DFT results

Task: estimate the r²SCAN result for Pt2PdAl (space group Fmmm).
Answer: ε″ (interband, 3 eV) 15 and ε″ (interband, 5 eV) 5.8

Task: estimate the r2SCAN with spin–orbit coupling result for conduction-band electrons in cubic perovskite potassium magnesium hydride.
Answer: maximum power factor divided by relaxation time at 300 K 2.5 ×10¹⁰ W/(m K² s), maximum power factor divided by relaxation time at 600 K 7.0 ×10¹⁰ W/(m K² s) and maximum power factor divided by relaxation time at 900 K 13 ×10¹⁰ W/(m K² s)

Task: estimate the r²SCAN result for BaPtSn2Ge (space group I4mm).
Answer: bare intraband plasma frequency ħω_p 3.89 eV, minimum unscreened plasma energy over polarizations 3.56 eV, first (lowest) plasmon energy 12.28 eV, solar absorptance of an opaque sample 43 %, fraction of daylight transmitted by a 10-nm-thick film 20 % and spectral width of the indefinite-permittivity range 0.00 eV

Q: What does r²SCAN give for LaMg$_2$Zn$_2$Sn$_2$ (space group R$\bar{3}$m)?
A: The reflectance (λ = 450 nm) is 64 %, the reflectance (λ = 550 nm) is 59 %, the reflectance (λ = 633 nm) is 56 % and the reflectance (λ = 650 nm) is 56 %.

Q: What does GGA-PBEsol give for BaAu$_3$Bi$_3$ (space group Pmmn)?
A: The average volume per atom is 27.0 Å3/atom.

Task: estimate the r²SCAN result for Ca$_2$BiF (space group P2$_1$/c).
Answer: theoretical density 4.87 g/cm3, E$_{compound}$ − E$_{competing}$ phases 14 meV per atom and crystal binding energy relative to isolated atoms 4.08 eV atom⁻¹

Q: What does r²SCAN give for brownmillerite-type Sr$_2$In$_2$O$_5$?
A: The bulk-to-shear modulus ratio is 2.40, the longitudinal acoustic velocity is 5.48 km s⁻¹, the speed of sound (transverse waves) is 2.83 km s⁻¹, the average speed of sound is 3.17 km s⁻¹, the Debye characteristic temperature is 378 K and the minimum lattice contribution to the thermal conductivity is 0.99 W/mK.

Task: estimate the r²SCAN result for La$_3$IrGa$_3$Si$_2$ (space group P$\bar{6}$2m).
Answer: elastic constant C$_{11}$ 106 GPa, elastic constant C$_{12}$ 59.4 GPa, elastic constant C$_{13}$ 60.4 GPa, elastic constant C$_{33}$ 177 GPa and elastic constant C$_{44}$ 69.9 GPa

Q: What does r2SCAN+rVV10 give for EuInBr$_3$ (space group Cmcm)?
A: The formation energy is -1.66 eV atom⁻¹.

Task: estimate the r2SCAN+rVV10 result for BaP$_{15}$ (space group P$\bar{1}$).
Answer: ρλ along the worst axis 116 ×10⁻¹⁶ Ω m²

Task: estimate the PBEsol+DMFT result for Ti$_3$Cu$_4$ (space group I4/mmm) (+1% isotropic strain within the (001) plane).
Answer: largest local d moment surviving at long times in the paramagnet 0.362 Bohr magnetons, largest unscreened (instantaneous) d-shell local moment 1.698 Bohr magnetons and quasiparticle mass renormalisation 1.336

Task: estimate the HSE result for Au$_2$CdSiSe$_4$ (space group I$\bar{4}$2m) (using the Ag$_2$CdSiSe$_4$ cell parameters).
Answer: computed electronic band gap 0.43 eV